Task: estimate the r2SCAN with HSE06 band edges result for an O interstitial (Oᵢ) in natrotantite (Na₂Ta₄O₁₁) (in the growth that favours it most) (remark: further charges may be stable).
Answer: defect formation energy of the +3 charge state for E_F at the valence band edge -0.68 eV, defect formation energy of the +2 charge state for E_F at the valence band edge -0.05 eV, defect formation energy of the +1 charge state for E_F at the valence band edge 0.89 eV, defect formation energy of the 0 charge state for E_F at the valence band edge 2.30 eV, defect formation energy of the -1 charge state for E_F at the valence band edge 5.02 eV and defect formation energy of the -2 charge state for E_F at the valence band edge 6.94 eV

Q: What does r²SCAN give for orthorhombic Fe₅Ni (space group Cmmm)?
A: The mean atomic volume is 12 A^3/atom.

Q: What does r2SCAN+rVV10 shifted to the HSE06 gap give for C16H13ClO3S (space group P-1)?
A: The n_∞ is 1.80, the ion-clamped dielectric constant is 3.22, the refractive index at 589 nm is 1.85, the long-wavelength Δn is 0.281, the optical birefringence at 589 nm is 0.322 and the Abbe value is 20.

Task: estimate the r2SCAN+rVV10 result for amorphous B54N46 at 2.716 g/cm³ (remark: a learned potential made the glass; this method failed its lab check; its conductivities tend to be low).
Answer: 100 K thermal conductivity by the Allen-Feldman (AF) method 0.444 W/m·K, 150 K thermal conductivity by the Allen-Feldman (AF) method 0.829 W/m·K, 200 K thermal conductivity by the Allen-Feldman (AF) method 1.22 W/m·K, 250 K thermal conductivity by the Allen-Feldman (AF) method 1.58 W/m·K, 400 K thermal conductivity by the Allen-Feldman (AF) method 2.33 W/m·K and 500 K thermal conductivity by the Allen-Feldman (AF) method 2.63 W/m·K

Q: What does r²SCAN give for hexagonal Zr₃PdPt₂In₃ (space group P6̄2m)?
A: The In 5s electron count per atom (filled states) is 1.1, the barycentre of the filled part of the In 5s band referenced to the Fermi energy is -6.63 eV, the In 5p electron count per atom (filled states) is 2.4 and the barycentre of the filled part of the In 5p band referenced to the Fermi energy is -3.20 eV.

Q: What does HSE06 give for a Mg interstitial (Mgᵢ) in ferroelectric orthorhombic hafnia (remark: further charges may be stable)?
A: The (+1/+2) charge transition level above the VBM is 5.00 eV and the (+1/+2) charge transition level below the CBM is 1.08 eV.

Task: estimate the HSE12 result for tetragonal HfRh₂Cu (space group P4/mmm).
Answer: density of states within about 0.2 eV of the Fermi energy 0.374 states/eV per atom and average Fermi velocity 5.867 10⁵ m/s

Task: estimate the r2SCAN + SOC result for trigonal BaZrWO₆ (space group P3̄1c).
Answer: spin splitting ΔE_VB 0.00 meV, α (VB spin splitting) 0.00 eV Å, spin splitting of the conduction band 0.00 meV and coefficient α of the linear-in-k spin splitting in the conduction band 0.00 eV Å

Task: estimate the r2SCAN+U result for Na2Ce3Br8 (space group P1).
Answer: net magnetic moment μ 0.5 μB/atom

Q: What does r²SCAN give for orthorhombic La₃Zn₈Al₃ (space group Immm)?
A: The resistivity–mean free path product along the worst axis is 25.1 ×10⁻¹⁶ Ω m².

Task: estimate the r2SCAN+rVV10 shifted to the HSE06 gap result for orthorhombic (NO₂)OsF₆ (space group Cmmm).
Answer: photon energy hν at the 1 per micron onset of direct absorption 3.63 eV, calculated absorption onset relative to the band gap 0.03 eV, photon energy hν at the 10 per micron onset of direct absorption 3.80 eV, absorption coefficient at 589 nm from direct transitions 0.00 per μm and ideal solar cell efficiency η (thickness L = 0.5 μm, direct absorption) 0.7 %

Q: What does r²SCAN give for orthorhombic La₂Cu₃ (space group Cmcm)?
A: The Fermi-level density of states is 0.72 per eV per atom.

Task: estimate the HSE06 result for orthorhombic CoSnS (space group Pmn2₁).
Answer: calculated SOC-corrected band gap 0.00 eV

Task: estimate the r2SCAN+rVV10 result for the monoclinic InAl₂Sb₃ (0 1 0) surface (space group Cc).
Answer: surface formation energy 0.7 J m⁻²

Task: estimate the r²SCAN result for NpTaO4 (space group C2/c).
Answer: calculated minimum direct band gap 1.13 eV

Task: estimate the r²SCAN result for triclinic MnPd₄Ag (space group P1̄) (on the lattice of MnPd4Cu).
Answer: net magnetic moment μ 0.0 μB/atom

Task: estimate the r2SCAN+rVV10 result for a BaMgF₄ (010) (Cmc2₁)/GaAs (110) (F4̄3m) junction.
Answer: work of separation W_sep 0.548 J m⁻², minimum atom–atom distance between film and substrate 2.21 Å and interface dipole -1.03 eV

Q: What does r²SCAN give for monoclinic Gd₃Y₁₃O₂₄ (space group C2) (at 300 K)?
A: The frequency at which the normalised accumulated lattice thermal conductivity reaches 50% is 57 cm⁻¹ and the frequency at which the normalised accumulated lattice thermal conductivity reaches 90% is 105 cm⁻¹.

Q: What does r²SCAN give for monoclinic Na₂ZnGeO₄ (space group Pc) (remark: signs depend on the cell's orientation)?
A: The optical-phonon contribution to the Pockels tensor element r11 is 0.53 pm/V, the optical-phonon contribution to the Pockels tensor element r31 is -0.41 pm/V, the optical-phonon contribution to the Pockels tensor element r53 is -0.25 pm/V, the optical-phonon contribution to the Pockels tensor element r62 is -0.24 pm/V, the optical-phonon contribution to the Pockels tensor element r13 is 0.26 pm/V and the optical-phonon contribution to the Pockels tensor element r42 is -0.28 pm/V.

Task: estimate the HSE06 result for monoclinic AgAuSe (space group C2/m).
Answer: calculated SOC-corrected band gap 0.98 eV

Task: estimate the GGA-PBEsol result for trigonal Mg₃Be₃Se₅Te (space group P3m1) (remark: doubtful).
Answer: electron band mass 0.20 m0

Q: What does r2SCAN shifted to the HSE06 gap give for rhombohedral Cs₂Cu₃SnF₁₂ (space group R3̄m)?
A: The photon energy hν at the 1 per micron onset of direct absorption is 5.05 eV, the calculated absorption onset relative to the band gap is 0.39 eV, the photon energy hν at the 10 per micron onset of direct absorption is 5.71 eV, the absorption coefficient at 589 nm from direct transitions is 0.00 per μm and the ideal solar cell efficiency η (thickness L = 0.5 μm, direct absorption) is 0.0 %.

Q: What does r2SCAN+rVV10 give for monoclinic Nb₆Mo₃Ru (space group P2₁/m)?
A: The net magnetic moment μ is 0.0 μB/atom.

Task: estimate the r²SCAN result for rhombohedral In₂Ta₂NbSe₆ (space group R32).
Answer: orbital-resolved DOS at E_F for In 5s (eV⁻¹ per In atom) 0.022, orbital-resolved DOS at E_F for In 5p (eV⁻¹ per In atom) 0.080, orbital-resolved DOS at E_F for Ta 5d (eV⁻¹ per Ta atom) 0.79, orbital-resolved DOS at E_F for Nb 4d (eV⁻¹ per Nb atom) 0.94 and orbital-resolved DOS at E_F for Se 4p (eV⁻¹ per Se atom) 0.072